tetragonal MgHgSi2P4 (I-4), temperature: 600 K by r2SCAN -> frequency below which phonons contribute 50% of κ_L in 100 nm grains 114 cm-1, frequency below which phonons contribute 90% of κ_L in 100 nm grains 254 cm-1
trigonal AgNiIrF6 (P-31c), temperature: 300 K by r2SCAN+U -> frequency below which phonons contribute 50% of κ_L in 100 nm grains 50 cm-1, frequency below which phonons contribute 90% of κ_L in 100 nm grains 152 cm-1
rhombohedral BiCr3(BO3)4 (R32), temperature: 600 K by r2SCAN+U -> frequency below which phonons contribute 50% of κ_L in 100 nm grains 120 cm-1, frequency below which phonons contribute 90% of κ_L in 100 nm grains 300 cm-1
tetragonal AgMg2InTe4 (I-42m), temperature: 300 K by r2SCAN+rVV10 -> frequency below which phonons contribute 50% of κ_L in 100 nm grains 30 cm-1, frequency below which phonons contribute 90% of κ_L in 100 nm grains 80 cm-1
orthorhombic RbSm2CuS4 (Cmcm), temperature: 600 K by r2SCAN -> frequency below which phonons contribute 50% of κ_L in 100 nm grains 49 cm-1, frequency below which phonons contribute 90% of κ_L in 100 nm grains 100 cm-1
Ba4NiO6 (R-3c), at 300 K by r2SCAN+U -> frequency below which phonons contribute 50% of κ_L in 100 nm grains 60 cm-1, frequency below which phonons contribute 90% of κ_L in 100 nm grains 219 cm-1
hexagonal strontium oxide (P63/mmc), temperature: 600 K by r2SCAN -> frequency below which phonons contribute 50% of κ_L in 100 nm grains 86 cm-1, frequency below which phonons contribute 90% of κ_L in 100 nm grains 188 cm-1
BeCdSi2As4 (I-4), at 600 K by r2SCAN -> frequency below which phonons contribute 50% of κ_L in 100 nm grains 62 cm-1, frequency below which phonons contribute 90% of κ_L in 100 nm grains 156 cm-1